DFT results

| crystal | symmetry | method | result |
|---|---|---|---|
| CoScB2 | Pnma | DFT-r2SCAN | d_NN(B–B) 1.68 Å; distance between the nearest cobalt and boron atoms 2.09 Å; distance between the nearest scandium and boron atoms 2.44 Å |
| Sn3Pt4Sr2Sb | P-4m2 | DFT-r2SCAN | distance between the nearest platinum and tin atoms 2.66 Å; distance between the nearest platinum and antimony atoms 2.70 Å; distance between the nearest strontium and platinum atoms 3.48 Å |
| CrO3 | Amm2 | r2SCAN+rVV10 | distance between the nearest chromium and oxygen atoms 1.57 Å |
| AlGa2MgLa | I-4m2 | DFT-r2SCAN | d_NN(Ga–Ga) 2.50 Å; distance between the nearest gallium and aluminum atoms 2.68 Å; distance between the nearest magnesium and gallium atoms 2.68 Å; distance between the nearest lanthanum and gallium atoms 3.33 Å |
| Ba2AuTe2F2 | P-4m2 | r2SCAN+rVV10 | distance between the nearest barium and fluorine atoms 2.68 Å; distance between the nearest gold and tellurium atoms 2.70 Å |
| Sn2IrRuMg4 | P-6m2 | DFT-r2SCAN | distance between the nearest iridium and tin atoms 2.62 Å; distance between the nearest ruthenium and tin atoms 2.62 Å; distance between the nearest magnesium and iridium atoms 2.81 Å; distance between the nearest magnesium and ruthenium atoms 2.81 Å |
| Cs6ZnCl8 | R-3 | r2SCAN+rVV10 | distance between the nearest zinc and chlorine atoms 2.52 Å; distance between the nearest cesium and chlorine atoms 3.36 Å |
| LaGeSbO6 | P312 | DFT-r2SCAN | distance between the nearest germanium and oxygen atoms 1.91 Å; distance between the nearest antimony and oxygen atoms 1.98 Å; distance between the nearest lanthanum and oxygen atoms 2.46 Å |
| Al2NaKH8 | R-3m | DFT-r2SCAN | distance between the nearest aluminum and hydrogen atoms 1.62 Å; distance between the nearest sodium and hydrogen atoms 2.36 Å; distance between the nearest potassium and hydrogen atoms 2.70 Å |
| Ti4N3 | Cmmm | DFT-r2SCAN | distance between the nearest titanium and nitrogen atoms 2.06 Å |
| C5H18N2O21Se6V3 | P1 | r2SCAN+U+rVV10 | distance between the nearest hydrogen and oxygen atoms 0.99 Å; distance between the nearest nitrogen and hydrogen atoms 1.03 Å; distance between the nearest hydrogen and carbon atoms 1.09 Å; distance between the nearest vanadium and oxygen atoms 1.59 Å; distance between the nearest oxygen and selenium atoms 1.66 Å |
| Bi2Cu2ZrO4S2 | I4/mmm | DFT-r2SCAN | distance between the nearest zirconium and oxygen atoms 2.25 Å; distance between the nearest bismuth and oxygen atoms 2.29 Å; distance between the nearest copper and sulfur atoms 2.39 Å |
| IrNiGe2 | Pmn21 | DFT-r2SCAN | distance between the nearest iridium and germanium atoms 2.40 Å; distance between the nearest nickel and germanium atoms 2.41 Å |
| Ca2Rb2SbP | P4mm | r2SCAN+rVV10 | distance between the nearest calcium and phosphorus atoms 2.91 Å; distance between the nearest calcium and antimony atoms 3.12 Å; distance between the nearest rubidium and antimony atoms 3.54 Å; distance between the nearest rubidium and phosphorus atoms 3.61 Å |
| SnSbSe3 | P21/m | r2SCAN+rVV10 | distance between the nearest antimony and selenium atoms 2.74 Å; distance between the nearest tin and selenium atoms 2.78 Å |
| Ti2VP3O12 | R-3c | r2SCAN+U | distance between the nearest phosphorus and oxygen atoms 1.52 Å; distance between the nearest titanium and oxygen atoms 1.92 Å; distance between the nearest vanadium and oxygen atoms 2.19 Å |
| GaZnPt6 | P4/mmm | DFT-r2SCAN | distance between the nearest platinum and gallium atoms 2.76 Å; d_NN(Pt–Pt) 2.76 Å; distance between the nearest platinum and zinc atoms 2.76 Å |
| ZnCu2Y3 | P4/mmm | DFT-r2SCAN | distance between the nearest yttrium and copper atoms 2.99 Å; distance between the nearest yttrium and zinc atoms 3.06 Å |
| C22H16N2O | P1 | r2SCAN+rVV10 | distance between the nearest carbon and hydrogen atoms 1.08 Å; distance between the nearest carbon and oxygen atoms 1.22 Å; d_NN(C–C) 1.33 Å; distance between the nearest carbon and nitrogen atoms 1.39 Å |
| ThTl2TeO6 | Fm-3m | DFT-r2SCAN | distance between the nearest tellurium and oxygen atoms 1.94 Å; distance between the nearest thorium and oxygen atoms 2.31 Å; distance between the nearest thallium and oxygen atoms 3.01 Å |
| Tl3Pb2CeTe6 | C2/m | r2SCAN+rVV10 | distance between the nearest cerium and tellurium atoms 3.08 Å; distance between the nearest lead and tellurium atoms 3.22 Å; distance between the nearest thallium and tellurium atoms 3.31 Å |
| CaTlH | P4/nmm | DFT-r2SCAN | distance between the nearest calcium and hydrogen atoms 2.28 Å; d_NN(Tl–Tl) 3.25 Å |
| RuZnO4 | P2/c | DFT-r2SCAN | distance between the nearest ruthenium and oxygen atoms 1.79 Å; distance between the nearest zinc and oxygen atoms 2.01 Å |
| Pd9InSn2 | P4/mmm | DFT-r2SCAN | distance between the nearest palladium and tin atoms 2.81 Å; d_NN(Pd–Pd) 2.82 Å; distance between the nearest palladium and indium atoms 2.83 Å |